Within r2SCAN meta-GGA, Mg2Ir2PdZn5 in P4/mbm is found to have a density of states at the Fermi energy including spin-orbit interaction of 0.39 per eV per atom.
Within r2SCAN + spin-orbit coupling, orthorhombic FeCoRhIr in Pmmm is found to have an orbital contribution to the Fe magnetic moment with spins oriented along the a axis of 0.056 μB and an orbital contribution to the Co magnetic moment with spins oriented along the a axis of 0.063 μB.